DFT results

ordered Mg0.5Hg0.5Te [I-42d] was studied in HSE06, where its theoretical minimum direct energy gap equals 1.63 eV.